DFT results

cerium iron carbide (CeFeC2) [Cc] | r2SCAN | largest altermagnetic splitting 0.59 eV | mean altermagnetic splitting 0.090 eV | lead of the best altermagnetic order over the best other 19.0 meV per magnetic atom